{"formula": "non-crystalline N0.4Si0.36W0.24", "xc": "r2SCAN", "remark": "a learned potential made the glass; the alloy has partly unmixed; this method failed its lab check", "total thermal conductivity at 300 K [W/(m K)]": 1.07, "electronic thermal conductivity at 300 K [W/(m K)]": 0.561, "vibrational thermal conductivity at 300 K [W/(m K)]": 0.50}